When Co2Ta3Zr [Fmm2, no. 42] is calculated with DFT (r2SCAN), the Re(ε) at 633 nm is -3.9 and the imaginary part of the relative permittivity at 633 nm is 28. We ran DFT (r2SCAN) on Ga9Ag2Mg3 [Immm, no. 71] and found that its Re(ε) at 633 nm is -20 and its imaginary part of the relative permittivity at 633 nm is 39.